Task: estimate the r2SCAN+U+rVV10 result for potassium cadmium manganese bromide (KCd2MnBr8) (P-1, #2).
Answer: Mn atomic magnetic moment μ(Mn) 4.09 Bohr magnetons

Task: estimate the r2SCAN+U result for nickel rhodium fluoride (NiRhF6) (Fm-3m, #225).
Answer: Ni atomic magnetic moment μ(Ni) 1.75 Bohr magnetons and Rh atomic magnetic moment μ(Rh) 0.63 Bohr magnetons

Q: What does r2SCAN+rVV10 give for SnAgSiSe4 (I-4, #82)?
A: The Sn atomic magnetic moment μ(Sn) is 0.08 Bohr magnetons and the Se atomic magnetic moment μ(Se) is 0.06 Bohr magnetons.

Q: What does r²SCAN give for Co2NbSn (Fm-3m)?
A: The Co atomic magnetic moment μ(Co) is 1.44 Bohr magnetons and the Nb atomic magnetic moment μ(Nb) is 0.21 Bohr magnetons.

Task: estimate the r2SCAN+rVV10 result for C15H11MnN12 (P-1).
Answer: Mn atomic magnetic moment μ(Mn) 3.28 Bohr magnetons

Task: estimate the r²SCAN result for intermetallic VMn5Co6 (Cmmm, #65).
Answer: V atomic magnetic moment μ(V) -1.08 Bohr magnetons

Q: What does r²SCAN give for TaMo3Fe8 (P3m1)?
A: The Ta atomic magnetic moment μ(Ta) is -0.24 Bohr magnetons.

Task: estimate the r²SCAN result for intermetallic Sc2Mn (I4/mmm, #139).
Answer: Sc atomic magnetic moment μ(Sc) -0.51 Bohr magnetons and Mn atomic magnetic moment μ(Mn) 3.98 Bohr magnetons

Q: What does r2SCAN+rVV10 give for MnCuP2Se6 (C2, #5)?
A: The Cu atomic magnetic moment μ(Cu) is -0.23 Bohr magnetons and the Mn atomic magnetic moment μ(Mn) is 4.23 Bohr magnetons.

Task: estimate the r²SCAN result for HfWFe4 (F-43m).
Answer: Hf atomic magnetic moment μ(Hf) -0.24 Bohr magnetons, W atomic magnetic moment μ(W) 0.04 Bohr magnetons and Fe atomic magnetic moment μ(Fe) 2.50 Bohr magnetons

Q: What does r²SCAN give for silver molybdenum fluoride (Ag6MoF12) (R-3, #148)?
A: The Ag atomic magnetic moment μ(Ag) is -0.11 Bohr magnetons and the Mo atomic magnetic moment μ(Mo) is 0.54 Bohr magnetons.

Q: What does r2SCAN+U give for Bi2NiCrO6 (P21/c)?
A: The Ni atomic magnetic moment μ(Ni) is 1.66 Bohr magnetons and the Cr atomic magnetic moment μ(Cr) is 2.18 Bohr magnetons.

Task: estimate the r²SCAN result for MnBaP2S8 (P-3, #147).
Answer: Mn atomic magnetic moment μ(Mn) 3.07 Bohr magnetons

Q: What does r²SCAN give for Ta3Co3C (Fd-3m)?
A: The Ta atomic magnetic moment μ(Ta) is -0.03 Bohr magnetons.

Task: estimate the r²SCAN result for copper nickel fluoride (CuNiF5) (P-1, #2).
Answer: Cu atomic magnetic moment μ(Cu) 0.54 Bohr magnetons and Ni atomic magnetic moment μ(Ni) 1.20 Bohr magnetons

Task: estimate the r2SCAN+U result for PuSe2O6 (P21/c, #14).
Answer: Pu atomic magnetic moment μ(Pu) 3.58 Bohr magnetons